{"compound": "CaScSbTe", "space_group": "No. 123", "method": "r2SCAN+rVV10", "conventional cell volume [Å³]": 112.8, "number of formula units Z": 1}
{"compound": "Ga3AlP2As2", "space_group": "No. 25", "method": "GGA-PBEsol", "unit cell volume [Å³]": 174.1, "number of formula units Z": 1, "volume per atom [Å³]": 21.77}